## Co2Si (#62)
r²SCAN results
rms atomic displacement of cobalt per Cartesian direction at 298 K: 0.062 Å
rms atomic displacement of silicon per Cartesian direction at 298 K: 0.069 Å

## Nb6Mo5Zn (#71)
r²SCAN results
worst-axis ρ0λ: 13.8 ×10⁻¹⁶ Ω m²

## AlCr5Se8 (#216)
HSE results
calculated band gap: 0.86 eV

## francisite (BiCu3O2(SeO3)2Cl)
PBE+D3 results
ε_inf: 6.73

## Zn4P6N12S (#217), Mn_Zn center
r2SCAN with HSE06 band edges results
E_ZPL (electron capture, initial charge +1): 4.87 eV
lattice relaxation energy for electron capture by the +1 charge state: 0.48 eV
average phonon energy for electron capture in charge state +1: 91 meV
lower-bound Huang-Rhys factor for capture of an electron by the defect with charge +1: 5.3
vertical emission energy for radiative electron capture by the +1 state: 4.39 eV

## scheelite-type CaSeO4, Mg_Ca center, in equilibrium with the host's decomposition products
r2SCAN with HSE06 band edges results
remark: further charges may be stable
ΔEf(q = +2) with the Fermi energy at the VBM: -0.06 eV
ΔEf(q = 0) with the Fermi energy at the VBM: 1.16 eV

## cubic PbTiO3(100) on top of cubic MgO(100)
r2SCAN+rVV10 with HSE06 band edges results
hole barrier from PbTiO3 into MgO: 0.182 eV
electron barrier from MgO into PbTiO3: -3.80 eV

## SrGaH5 (#216)
HSE results
calculated band gap: 3.82 eV

## Sb2OS2 (Pnma), carriers: electrons
HSE results
smallest vertical energy difference, up to 5 eV, between the electron band and the next band near the conduction band edge in HSE06: 0.22 eV
HSE06 limited electron DOS mass: 0.68 mₑ

## C3H5KN2O5 (Pnnm)
r2SCAN+rVV10 results
conduction-band effective mass: 7.10 mₑ

## Sr2CuAsN (#11)
r²SCAN results
bare Drude plasma energy: 1.82 eV
lowest principal unscreened plasma frequency: 0.52 eV
energy of the lowest-lying plasmon: 1.33 eV
transparency window width above the plasmon energy: 0.00 eV
solar energy absorption of an opaque layer: 69 %
fraction of daylight transmitted by a 10-nm-thick film: 56 %

## rhombohedral LaCuO2(01-12) on top of hexagonal WS2(0001)
r2SCAN+rVV10 with HSE06 band edges results
hole barrier from LaCuO2 into WS2: -0.07 eV
electron barrier from WS2 into LaCuO2: 2.24 eV